MACE-MPA-0+D3(BJ) (machine-learned potential) gives V substituting for Mo in W2MoS4Se2 [P-6m2] (1 in 4) a substitution energy of 0.08 eV.
DFT-PBEsol gives a (1 1 0)-oriented L21 UNi2In surface (6.8 Å slab) a density of states within about 0.2 eV of the Fermi level of 1.810 states/eV per atom, a spin polarisation near the Fermi level of 60.09 % and a largest spin moment on one atom of 1.981 μB.
DFT-r2SCAN gives tetragonal Y2Pt9Ge [P4/mmm, no. 123] an interband ε2 (0.5 eV) of 48, an interband ε2 (0.75 eV) of 43, an interband ε2 (1 eV) of 30, an interband ε2 (1.25 eV) of 26, an interband ε2 (1.5 eV) of 26 and an interband ε2 (2 eV) of 27.
r²SCAN+rVV10 gives orthorhombic CaSn2Te4 [Cmcm, no. 63] a field gradient Vzz (Ca) of 2.20 ×10²¹ V/m², a field gradient's asymmetry (Ca) of 0.21, a quadrupole coupling size (Ca) of 2.17 MHz, a highest NQR line (Ca) of 0.463 MHz, a field gradient Vzz (Sn) of -11.7 ×10²¹ V/m² and a field gradient's asymmetry (Sn) of 0.06.
G0W0+BSE predicts that NaNbO3 [R3c] has a binding energy of the lowest direct exciton of 0.576 eV and a refractive index at 589 nm with excitons of 2.328.
DFT-r2SCAN predicts that a (2 2 1)-oriented cubic Nb3Ir surface [Pm-3n, no. 223] has a work function of 3.83 eV.
r²SCAN+rVV10 predicts that tetragonal NaGa2PSe2 [I-4m2, no. 119] has a net moment of 0.00 μB/atom.
PET-OMAD-S (machine-learned potential) gives rhombohedral Hf2In2N [R-3m, no. 166] (pressure: 12 GPa) a lowest optical phonon at the zone centre (negative if imaginary) of 66.61 cm⁻¹.